r²SCAN+U gives Y2NiPdO6 (space group P21/c) a mean spins with what they induce (Ni) of 2 μB.
DFT-r2SCAN gives Nb6Mo5Zn (space group Immm) a plasma frequency of 4.63 eV, a rms Fermi velocity of 4.78 ×10⁵ m/s, a resistivity times mean free path of 11.8 ×10⁻¹⁶ Ω m², a lowest plasma frequency of 4.20 eV, a highest plasma frequency of 4.99 eV and a resistivity times mean free path along best axis of 9.99 ×10⁻¹⁶ Ω m².
r²SCAN+rVV10 predicts that FeB12H12 (space group P-1) has a field gradient Vzz (Fe) of 15.1 ×10²¹ V/m² and a field gradient's asymmetry (Fe) of 0.39.
DFT-r2SCAN gives the (111) surface of Na2ZnO2 (space group P21/c) a surface energy of 0.73 J/m2.
r²SCAN+rVV10 gives melt-quenched amorphous 57.1PbO–25Bi2O3–17.9Ga2O3 (mol%) (remark: a learned potential made the glass) a harmonic heat capacity (500 K) of 0.274 J/(g K) and a harmonic heat capacity (600 K) of 0.280 J/(g K).
HISS gives In2Al5As4Bi3 (space group R3m) (+1.6% uniaxial strain parallel to [1-100]) an energy relative to the unstrained cell of 2.142 meV/atom and a uniaxial stress, positive in tension of 1.470 GPa.
DFT-HSE06 predicts that antisite Mg on the Ag sublattice in AgMg2InTe4 (space group I-42m) (remark: further charges may be stable) has a transition level above valence band (+1/0) of 2.03 eV and a transition level below conduction band (+1/0) of 0.03 eV.
DFT-r2SCAN predicts that LaMgZn11 (space group C2/m) has an interband ε2 (3 eV) of 13 and an interband ε2 (5 eV) of 4.6.
DFT-r2SCAN gives La2RuGe (space group P21/m) a calculated band gap of 0.00 eV.
r²SCAN + SOC predicts that holes in 1T-TiSe2 (space group P-3m1) (remark: The undoped crystal's own electrons and holes change the coefficient by 10 μV/K or more up to 10²⁰ per cm³ at 300 K, up to 10²¹ at 600 K and up to 10²¹ at 900 K, and the second set's often at heavier doping and lower temperature too. Those values, of which some even have their sign reversed, hang on the overlap, and on giving electrons and holes the same relaxation time. r2SCAN can close a real gap. HSE06 gives these bands no gap) has a Seebeck coefficient at 900 K (doping 1e+18 per cm³) of -16 μV/K, a Seebeck coefficient at 900 K (doping 1e+19 per cm³) of -15 μV/K, a Seebeck coefficient at 900 K (doping 1e+20 per cm³) of -10 μV/K and a Seebeck coefficient at 900 K (doping 1e+21 per cm³) of 36 μV/K.
DFT-HSE06 predicts that the (021) surface of CoC4N2H4Cl2 (space group Cmmm) (ending in 2 H over C2Cl, from the bulk band edges) has a surface electron affinity of 4.12 eV.
DFT-r2SCAN predicts that CaCoAgGe (space group P4/nmm) has a width of hyperbolic range of 0.00 eV and a mean interband ε2 from 800 to 2500 nm of 27.